According to r2SCAN+D3(BJ), CaSc2Zn9 in C2/m has a calculated bandgap energy of 0.00 eV.